Simulation summary

Hf3MoRu2 (P4/mmm) was studied in r²SCAN, where its cell volume V (Z = 1) equals 103.6 Å³.

Within MS1, Al1 Ga3 N2 P2 (Amm2, #38) is found to have a cell volume V of 246.8 Å³, a number of formula units Z of 2 and a volume per atom of 15.43 Å³.

Within r²SCAN+rVV10, Er4 I5 (C2/m, #12) is found to have a cell volume V (Z = 2) of 595.1 Å³.

Within r²SCAN+SOC, Ir1 Ru2 W1 (Cmcm, #63) is found to have a cell volume V (Z = 4) of 226.4 Å³.